Simulation summary

Q: What does r2SCAN+rVV10 give for DyCo2SiB [P4/mmm] (partner: Cu(001))?
A: The adhesion energy per unit area on Cu(001) calculated with r2SCAN+rVV10 is 3.45 J m⁻².